Calculations on Ca2Au9Ga3 (C222) with DFT (r2SCAN) yield a ħω_p of 4.05 eV, a Fermi-surface rms average of v_F of 6.45 ×10⁵ m/s, a ρ_0 × λ of 21.2 ×10⁻¹⁶ Ω m², a lowest plasma frequency ω_p of 4.00 eV, a largest principal value of ω_p of 4.10 eV and a resistivity scaling figure of merit ρλ for the best axis of 19.9 ×10⁻¹⁶ Ω m².